DFT results

| Formula | Space group | Case | Functional | Lowest ω_opt(Γ) (< 0 if imaginary) [cm-1] |
|---|---|---|---|---|
| Ti6SeO5 | P-62m, hexagonal | biaxially strained by -1% in the (10-10) plane | r2SCAN | 176.8 |